With DFT (PBEsol), we obtain for Hf2VCr2N5 in R3m (remark: doubtful: the cells may differ in a second way, such as a distortion that only some of them made, so their differences needn't come from the stated change) a max. atomic spin moment ms of 1.857 μ_B.
With DFT-LDA, we obtain for orthorhombic K2CrOF5 in Cmcm, #63 a max. atomic spin moment ms of 1.120 μ_B.
Calculations on rhombohedral bismuth chromium fluoride (BiCrF6) in R-3, #148 with AK13 yield a max. atomic spin moment ms of 2.916 μ_B.
Calculations on triclinic FeGe2F6 in P-1, #2 ((001) plane strained biaxially by -3%, remaining dimensions unchanged) with vdW-DF-C09 yield a max. atomic spin moment ms of 3.641 μ_B.
With HSE06 hybrid DFT, we obtain for GdVO4 in I41/amd (-2.4% uniaxial strain along [001], other dimensions held) a max. atomic spin moment ms of 6.841 μ_B.
Calculations on cubic rubidium vanadium bromide (Rb2VBr6) in Fm-3m, #225 with HSE06 hybrid DFT yield a max. atomic spin moment ms of 1.094 μ_B.
Calculations on rhombohedral barium scandium iron oxide (BaSc2FeO6) in R-3, #148 with rSCAN yield a max. atomic spin moment ms of 1.862 μ_B.
With PBEsol+SOC, we obtain for monoclinic sodium chromium hydride (Na3CrH6) in C2/m, #12 (-1.5% isotropic strain within the (001) plane) a max. atomic spin moment ms of 2.835 μ_B and a maximum absolute local orbital moment of 0.015 μ_B.
Calculations on tetragonal CeCuOS in P4/nmm, #129 with HSE06 hybrid DFT yield a max. atomic spin moment ms of 0.920 μ_B.
Calculations on tetragonal cesium copper cobalt sulfide (CsCuCoS2) in I-4m2, #119 with HSE06 hybrid DFT yield a max. atomic spin moment ms of 2.469 μ_B.
With MS1, we obtain for Na2MnSnSe4 in I-4 a max. atomic spin moment ms of 4.314 μ_B.
Calculations on a Te-for-Al substitution (Te_Al) in calcium titanate-type MgAl2O4 (sublattice concentration 1/12) with HSE06 hybrid DFT (remark: doubtful: differences from other cells or methods may come from unequal k-meshes, smearings or other settings) yield a max. atomic spin moment ms of 0.179 μ_B.
With HISS, we obtain for the (11-20) surface of KUF6 in R-3 (3.8 Å film) a max. atomic spin moment ms of 0.858 μ_B.